* Nb-Mo-Co-Al compound Nb3Mo3CoAl (space group No. 146), neutral missing Co atom, 32-atom cell, from the pure elements: PBEsol formation enthalpy 3.0 eV
* MgLa2Ni3Sb4 (magnesium lanthanum nickel antimonide) (space group No. 115), neutral interstitial Sb, 30-atom cell, from the pure elements: r2SCAN+rVV10 (remark: doubtful: it includes the strain energy of another functional's geometry) formation enthalpy 2.7 eV
* YCu2ScTe4 (space group I-4), neutral Cu vacancy, Cu-rich: r2SCAN+rVV10 formation enthalpy 0.7 eV
* Sc6CN2 (space group C2/m), neutral N vacancy, N-rich: r2SCAN formation enthalpy 5.0 eV
* Ca2LaZn4Si4 (calcium lanthanum zinc silicide) (space group No. 71), neutral missing Si atom, site 4i at 0 0 0.31, Si-rich: r2SCAN formation enthalpy 1.5 eV
* SrLa2Ni9 (space group R-3m), neutral Ni vacancy (site 2 of 3), 36-atom cell, from the pure elements: MACE-MPA-0 (machine-learned potential) formation enthalpy 0.4 eV
* MgSc2HfO6 (magnesium scandium hafnium oxide) (space group No. 146), neutral missing Sc atom (site 1 of 2), 40-atom cell, from the pure elements: PET-OMat-S (machine-learned potential) formation enthalpy 12.4 eV
* TaPdCu4 (space group F-43m), neutral Pd-on-Ta antisite, 24-atom cell, from the pure elements: r2SCAN+SOC formation enthalpy 0.3 eV
* Ca6Pd5Ag (space group Cmmm), neutral Ca-on-Pd antisite (site 3 of 3), 36-atom cell, from the pure elements: GAM (remark: doubtful: it includes the strain energy of another functional's geometry) formation enthalpy 2.7 eV
* GaAlSb2 (gallium aluminum antimonide) (space group No. 115), neutral missing Ga atom, Ga-rich: r2SCAN+rVV10 formation enthalpy 2.7 eV
* Ti-Ni-Ga compound TiNi2Ga (space group No. 123), neutral Ga on the Ni site, 32-atom cell, from the pure elements: vdW-DF2 (remark: doubtful: it includes the strain energy of another functional's geometry) formation enthalpy 1.6 eV
* Ag-Al compound Ag7Al (space group No. 123), neutral missing Al atom, 32-atom cell, Ag-rich: PBEsol (remark: doubtful) formation enthalpy 0.7 eV
* Nb-V-Au compound Nb2VAu2 (space group No. 139), neutral Nb on the vanadium site, 25-atom cell, from the pure elements: r2SCAN+SOC (remark: doubtful: it includes the strain energy of another functional's geometry) formation enthalpy -0.1 eV
* Ba3W2O9 (space group R-3m), neutral O vacancy, site 9e at 0.5 0 0, O-rich: r2SCAN formation enthalpy 5.7 eV
* NaN3 (space group R-3m), neutral Na interstitial, 32-atom cell, N-rich: BEEF-vdW (remark: doubtful: it includes the strain energy of another functional's geometry) formation enthalpy 2.4 eV
* Ti6CN (space group P-31c), neutral Ti vacancy, 48-atom cell, from the pure elements: r2SCAN formation enthalpy 3.9 eV
* La-Au-Ga-Al compound La2Au4Ga3Al (space group No. 115), neutral missing Au atom, site 1a at 0 0 0, Au-rich: r2SCAN formation enthalpy 1.3 eV
* Sc-Ni-In compound Sc2NiIn (space group No. 123), neutral C at an interstitial site, 32-atom cell, from the pure elements: PBEsol formation enthalpy -0.8 eV
* ZrCuSiP (space group No. 129), neutral P on the Si site, 32-atom cell, from the pure elements: r2SCAN formation enthalpy -0.4 eV
* Ni2Fe3Nb(PO4)6 (space group R3), neutral O vacancy, O-rich: r2SCAN+U formation enthalpy 4.5 eV
* Fe-Co-Al compound FeCoAl2 (space group No. 123), neutral missing Al atom, under +2.25% of biaxial strain in the (001) plane, 32-atom cell, from the pure elements: PET-OMat-S (machine-learned potential) formation enthalpy 3.2 eV
* Sc3Hf4Zr4 (space group P-1), neutral Hf vacancy (next to 2 Hf, 5 Sc and 5 Zr), 44-atom cell, from the pure elements: PET-MAD-S 1.6 (machine-learned potential) formation enthalpy 1.7 eV
* CrPt5P (chromium platinum phosphide) (space group No. 123), neutral Cr on the Pt site (12-fold site), 28-atom cell, from the pure elements: SevenNet-l3i5 (machine-learned potential) formation enthalpy 0.3 eV
* Cd3ZnSTe3 (space group No. 38), neutral Zn on the Cd site (next to 1 S and 3 Te), 32-atom cell, from the pure elements: BLYP (remark: doubtful: it includes the strain energy of another functional's geometry) formation enthalpy -0.2 eV
* trirutile-type MgTa2O6, neutral missing Mg atom, Mg-rich: r2SCAN formation enthalpy 9.2 eV
* HfTiV8Si6 (hafnium titanium vanadium silicide) (space group No. 5), neutral missing vanadium atom, 32-atom cell, from the pure elements: PBEsol formation enthalpy 2.9 eV
* Ba2S (space group P4/nmm), neutral N interstitial, 24-atom cell, Ba-rich: MACE-MPA-0 (machine-learned potential) formation enthalpy -1.4 eV
* Ga4Al4NP7 (space group No. 8), neutral Ga on the P site (site 3 of 7), 32-atom cell, from the pure elements: PBEsol (remark: doubtful) formation enthalpy 2.3 eV
* Sc7InN8 (space group Pmmm), neutral N vacancy (site 2 of 5), 32-atom cell, from the pure elements: MACE-MPA-0 (machine-learned potential) formation enthalpy 3.5 eV
* Ta-W-Mo compound Ta4W3Mo4 (space group No. 12), neutral missing W atom (next to 3 Mo, 3 Ta and 2 W), 44-atom cell, from the pure elements: PBEsol formation enthalpy 4.1 eV
* CdZn4SeTe4 (space group Cm), neutral Cd-on-Te antisite (site 4 of 4), 30-atom cell, from the pure elements: PBEsol (remark: doubtful) formation enthalpy 3.2 eV
* Ge2SeS (space group P21/m), neutral Se vacancy, Se-rich: r2SCAN+rVV10 formation enthalpy 2.4 eV